Computed values

Pb$_4$Se$_3$S (Pm$\bar{3}$m); PBE (remark: doubtful: it includes the strain energy of another functional's geometry); excess enthalpy over a mechanical mixture of Fm$\bar{3}$m PbSe and Fm$\bar{3}$m PbS: 8.595 meV per atom